| crystal | space group | functional | result |
|---|---|---|---|
| orthorhombic CsFeO2 | Pnma | hybrid DFT (HSE06) | unit-cell volume 301.1 Å³; number of atoms in the cell 16 |
| monoclinic HfWO5 | Pm | DFT-PBEsol | unit-cell volume 95.05 Å³; number of atoms in the cell 7; volume per atom 13.58 Å³ |